Computed values

We ran r2SCAN meta-GGA on L12 NbRu3 and found that its temperature coefficient of resistivity at 300 K is 0.36 % per K, its volume resistivity at 77 K is 2.0 uOhm cm, its lowest 8 nm nanowire resistivity among the three axes at 300 K is 20 uOhm cm, its current-weighted average electron MFP ⟨ℓ⟩ at 300 K is 4.9 nm, its Drude lifetime τD at T = 300 K is 5.7 fs and its Wiedemann–Franz electronic thermal conductivity at 300 K is 56 W/(m·K).

We ran OFR2 on WMoRuNi in Pmm2, no. 25 and found that its density of states within about 0.2 eV of the Fermi energy is 0.952 states/eV per atom and its average band velocity magnitude at EF is 3.460 10⁵ m/s.

We ran a thermal average over PBEsol's bands (fitted to HSE06's) on InGaO3 II and found that its electron conductivity effective mass (HSE06) is 0.247 m0.

We ran r²SCAN+U and HSE06 on Cu2Mn3O8 in C2/m, no. 12 and found that its largest ωLO among the polar modes is 717 cm^-1.

When HfAl4C4 in P-3m1, no. 164 (at 300 K) is calculated with r2SCAN meta-GGA, the median speed of the phonons responsible for heat conduction along the hardest heat-flow direction is 3.8 km/s and the median relaxation time τ of the heat carriers in the most thermally resistive direction is 48 ps.

When the cubic GeTe(100)/rhombohedral CuAlO2(01-12) interface is calculated with r²SCAN+rVV10, the ideal work of separation is 0.552 J/m^2, the minimum atom–atom distance between film and substrate is 3.13 angstrom and the dipole potential step across the interface is -0.0959 eV.

When ordered In0.2Ga0.6Al0.2 in C2/m, no. 12 is calculated with r2SCAN meta-GGA, the Re εr at 633 nm wavelength is -41 and the Im(ε) at 633 nm is 32.

We ran r²SCAN+U on Li2CoW2O8 in P-1, no. 2 and found that its minimum tungsten–oxygen bond distance d_min is 1.77 angstrom, its minimum lithium–oxygen bond distance d_min is 1.97 angstrom and its minimum cobalt–oxygen bond distance d_min is 2.06 angstrom.

When ordered Cd0.75Zn0.25S0.25Te0.75 in R3m, no. 160 (-1.5% biaxial strain in the (11-20) plane) is calculated with GGA-PBEsol, the E_strained − E_unstrained is 3.305 meV atom⁻¹ and the average in-plane stress (tensile positive) is -1.172 GPa.

We ran r2SCAN meta-GGA on MgTiAuIn in P4mm and found that its average net Bader charge per Mg atom is 1.56 e, its average net Bader charge per Ti atom is 1.21 e, its average net Bader charge per Au atom is -1.75 e and its average net Bader charge per In atom is -1.01 e.

We ran r²SCAN + SOC on hole carriers in Ag3PSe4 in Pmn21, no. 31 (remark: The undoped crystal's own electrons and holes change the coefficient by 10 μV/K or more up to 10¹⁹ per cm³ at 900 K, and the second set's often at heavier doping and lower temperature too. Those values hang on the gap, and on giving electrons and holes the same relaxation time. r2SCAN usually makes a gap too narrow. HSE06 gives these bands a gap of 1.40 eV) and found that its maximum power factor divided by relaxation time at 300 K is 13 ×10¹⁰ W/(m K² s), its maximum power factor divided by relaxation time at 600 K is 27 ×10¹⁰ W/(m K² s) and its maximum power factor divided by relaxation time at 900 K is 33 ×10¹⁰ W/(m K² s).

We ran r2SCAN meta-GGA on the (0001) surface of NiIrF6 in P-31c (ending in 3 F over Ir, from the bulk band edges) and found that its surface ionization energy is 8.46 eV.

We ran r²SCAN+U on La4Cu2ZnMoO12 in C2/m and found that its EFG tensor eigenvalue Vzz for Cu is -8.67 ×10²¹ V/m², its Cu quadrupolar asymmetry parameter ηQ is 0.35, its unsigned quadrupole coupling constant (QCC) of Cu is 46.1 MHz, its frequency of the uppermost Cu NQR line is 23.5 MHz, its EFG tensor eigenvalue Vzz for Zn is -15.9 ×10²¹ V/m² and its Zn quadrupolar asymmetry parameter ηQ is 0.80.

We ran GGA-PBEsol on ordered BaS0.25Se0.75 in Pmmm, no. 47 and found that its hole effective mass mh* harmonically averaged over directions is 0.479 m0, its Hill-averaged shear modulus GH is 23.53 GPa, its Young's modulus E in the Hill approximation is 59.41 GPa, its VRH Poisson's ratio is 0.262 and its longitudinal sound velocity vl (polycrystalline) is 3.839 km/s.

We ran r²SCAN with HSE06 band edges on Sn_Bi in BiSnSbO6 in P-31c, no. 163 (in the growth that favours it most) (remark: further charges may be stable) and found that its defect formation energy ΔHD,q (q = 0, EF = EV) is 1.95 eV and its defect formation energy ΔHD,q (q = -1, EF = EV) is 3.88 eV.

When Mn2FeRuN4 in P1 is calculated with r2SCAN meta-GGA, the maximum local spin magnetic moment μ_spin within a sphere is 2.77 μB.